Computed values

According to r2SCAN meta-GGA, the (110) surface of orthorhombic CoCuZr in #74 has a surface energy γ of 1.99 J m-2.

At the r2SCAN meta-GGA level, rhombohedral GePbSeTe in #160 shows a frequency of the lowest Γ-point optical mode (negative values denote imaginary frequencies) of 48.22 cm^-1 and a κ_lat ⊥ c at 300 K of 1.192 W/(m·K).

At the r2SCAN+rVV10 level, trigonal AgBr6NaNp in #163 shows an E_form of -1.38 eV/atom.

According to r2SCAN meta-GGA, hexagonal ordered BaZnSn0.5Si0.5 in #187 has a C11 of 90.3 GPa, a C12 of 25.5 GPa, a C13 of 24.2 GPa, a C33 of 67.1 GPa and a C44 of 28.5 GPa.

According to SCAN+rVV10, cubic GaIr2Sc in #225 (+2% biaxial strain in the (110) plane) has an average volume per atom of 14.9 Å^3/atom.

According to r2SCAN meta-GGA, orthorhombic Au2Sr in #74 has a C_abs/V of a small sphere in water (400–700 nm) of 22 μm²/μm³ and a C_abs/V of a small sphere in water (700–1350 nm) of 13 μm²/μm³.

According to r2SCAN meta-GGA, monoclinic BiO3Sr in #12 has an electronic contribution to the dielectric constant of 7.09, an optical refractive index of 2.66, a Δn of 0.134, an optical reflectivity at photon energies below Eg of 0.206, a clamped-ion polarisability of 12.5 Å³ per formula unit and a largest ωLO among the polar modes of 562 cm^-1.

According to r2SCAN meta-GGA, monoclinic AlAu4Zn5 in #12 has a C46 of -3.8 GPa.

At the DFT (PBEsol) level, L12 triiron aluminide shows a net magnetic moment μ of 1.69 μB/atom. Experimentally, Fe3Al (Fm-3m) has a saturation moment per atom of 1.3 μB.

According to r2SCAN+rVV10 with HSE06 band edges, a bilayer with Sb2Te3 on top of PtSTe (remark: this method failed a lab check: barrier for holes) has an Ev(PtSTe) - Ev(Sb2Te3) of 0.114 eV.

At the r2SCAN meta-GGA level, the (010) surface of epsilon-Cu3Sn in Cmcm shows a surface energy γ of 0.90 J m-2.

According to r2SCAN meta-GGA, triclinic BLiO3Zn in #2 has a me* of 0.51 m_e.

According to r2SCAN+rVV10 with HSE06 band edges, PtS2 monolayer contacted by Sb (0001) (remark: this method failed a lab check: a barrier's change between two contacts, against spectra) has a barrier height ΦBn of 0.429 eV and a barrier height ΦBp of 2.22 eV.

At the r2SCAN meta-GGA level, cubic CoInPtTi in #216 shows a Ti-3d N(EF) per eV per Ti atom of 0.55, a Co-3d N(EF) per eV per Co atom of 0.098, a Pt-5d N(EF) per eV per Pt atom of 0.12, an In-5s N(EF) per eV per In atom of 0.005 and an In-5p N(EF) per eV per In atom of 0.10.

At the r2SCAN meta-GGA level, N on O's site next to interstitial H in rutile GeO2 in P42/mnm (remark: N_O–H_i(+6) can rearrange into a lower defect; N_O–H_i(+6) may not be converged; the host may rearrange around N_O–H_i(+6)) shows a metastable charge-state transition level (+6/+5) referenced to the VBM of -0.96 eV.

At the r2SCAN meta-GGA level, cubic CrGaMnRh in #216 shows a n(Cr 3d) per atom summed over filled states of 5.0, an EF-referenced center of mass of the occupied Cr 3d partial DOS of -2.43 eV, a n(Mn 3d) per atom summed over filled states of 5.5, an EF-referenced center of mass of the occupied Mn 3d partial DOS of -3.06 eV, a n(Rh 4d) per atom summed over filled states of 8.4 and an EF-referenced center of mass of the occupied Rh 4d partial DOS of -2.99 eV.

At the HSE06 hybrid DFT level, cubic F6InLa in #225 shows an electronic contribution to the dielectric constant of 1.90, an optical refractive index of 1.38, a Δn of 0.000, an optical reflectivity at photon energies below Eg of 0.025 and a clamped-ion polarisability of 9.40 Å³ per formula unit.

At the r2SCAN+rVV10 level, trigonal IrNi2Te6 in #162 shows a shear elastic modulus of 25.7 GPa, a modulus of elasticity of 66.2 GPa, a Poisson ratio of 0.29, a density of 8.46 g cm⁻³, a hydrostatic bulk modulus of 44.6 GPa and a universal elastic anisotropy index of 2.0.

At the r2SCAN+D3(BJ) level, monoclinic MoSe10Ta4 in #8 shows a cell length a of 18.89 Å, a b-axis length of 3.419 Å, a c-axis lattice parameter of 10.19 Å, a density of 8.200 g cm⁻³, a nearest-neighbor distance averaged over all atoms of 2.566 Å and a conventional unit-cell parameter β of 97.86 °.

According to r2SCAN meta-GGA, Ti4C3 in C2/m has a shear elastic modulus of 152 GPa and a modulus of elasticity of 363 GPa.

According to r2SCAN meta-GGA, Sr2YBiO6 in Pn-3 has an E_form of -2.64 eV/atom.

According to r2SCAN meta-GGA, rhombohedral Mo2Nb3Ta2 in #166 has a ħω_p of 6.09 eV, an rms electron group velocity at EF of 5.01 ×10⁵ m/s and a product of resistivity and mean free path of 7.25 ×10⁻¹⁶ Ω m².

At the r2SCAN+D4 level, the (0001) surface of rhombohedral niobium disulfide in #166 shows a surface energy γ of 0.15 J m-2.

According to r2SCAN meta-GGA, ScTi2NiIr2Al3 in Amm2 has an average Sc Bader charge of 1.54 e, an average Ti Bader charge of 1.46 e, an average Ni Bader charge of -3.07 e, an average Ir Bader charge of -2.87 e and an average Al Bader charge of 1.45 e.

According to r2SCAN meta-GGA, Cu2ZnIn2Se3S2 in Cm (remark: doubtful: the gap is so narrow that the bands may be inverted) has a harmonic mean of the directional hole effective masses of 0.258 m_e.

According to DFT-LDA, BiSbAs2 in R3m (-1% uniaxial strain along [1-100]) has a frequency of the lowest Γ-point optical mode (negative values denote imaginary frequencies) of 50.91 cm^-1.

According to DFT (PBEsol), tetragonal CuPt6Zr in #123 (at 16 GPa) has an average volume per atom of 14.3 Å^3/atom.

According to r2SCAN meta-GGA, orthorhombic Al2BaPt in #63 has a density of states N(E) averaged over approximately EF ± 0.2 eV of 0.540 states/eV per atom.

According to r2SCAN meta-GGA, Al3PSb2 in P3m1 (on the lattice of Ga3PSb2) has a calculated energy band gap of 0.47 eV.

At the r2SCAN meta-GGA level, TaIr2 in I41/amd shows a N(EF) with SOC of 0.38 per eV per atom and a cohesion energy calculated with SO coupling of 7.49 eV/atom.

At the PBEsol+D3(BJ) level, monoclinic CaMgN3P in #8 (1 + 1 superlattice) shows a harmonic mean of the directional hole effective masses of 2.836 m_e.

According to r2SCAN meta-GGA, trigonal BaO8V2Zr in #164 has a calculated energy band gap of 3.44 eV.